DFT results

Task: estimate the r2SCAN+rVV10 result for a hafnium atom occupying a titanium lattice site (Hf_Ti) in Ni7Ti [Fm-3m, #225] (1 in every 4 substituted).
Answer: density of states within about 0.4 eV of the Fermi level 0.944 states/eV per atom, spin polarisation near the Fermi level -64.87 %, net spin moment of the cell 12.29 μB and largest spin moment on one atom 0.985 μB

Q: What does PET-OMat-S (machine-learned potential) give for Ge2Nb2NiPt [Pmc21, #26] (1/1 superlattice)?
A: The elastic Debye temperature is 370.1 K.

Task: estimate the DFT (r2SCAN) result for Cu4GaLa2Sn3 [P-4m2, #115].
Answer: permittivity at 633 nm (ε1) -0.28 and permittivity at 633 nm (ε2) 18

Q: What does HSE06+D3(BJ) give for As2OSSe [P1, #1] (-2.4% biaxial (010) strain at constant perpendicular cell length) (remark: without LO-TO splitting)?
A: The highest zone-center phonon frequency is 756 cm-1.

Q: What does DFT (PBEsol) give for AlAsB3P3 [Amm2, #38] (pressurized to 3 GPa)?
A: The lowest optical phonon at the zone centre (negative if imaginary) is 37.83 cm⁻¹.

Q: What does DFT (PBEsol) give for MgLu2B6 [P6/mmm]?
A: The density of states within about 0.4 eV of the Fermi level is 0.262 states/eV per atom, the shear modulus (Hill average) is 167.4 GPa, the Young's modulus (Hill average) is 380.6 GPa, the elastic constant C11 is 441.6 GPa, the elastic constant C12 is 57.41 GPa and the elastic constant C13 is 57.19 GPa.

Task: estimate the r2SCAN+U result for Cr3O8Zn2 [P63mc, #186].
Answer: shear modulus 63.8 GPa, Young's modulus 170 GPa, Poisson ratio 0.33, density 5.10 g/cm³, hydrostatic bulk modulus 163 GPa and universal anisotropy index 1.3

Q: What does DFT (r2SCAN) give for AsPPd2Sr [I4mm, #107]?
A: The quadrupole coupling size (As) is 114 MHz, the highest NQR line (As) is 56.9 MHz, the field gradient Vzz (P) is 5.32 ×10²¹ V/m² and the field gradient's asymmetry (P) is 0.00.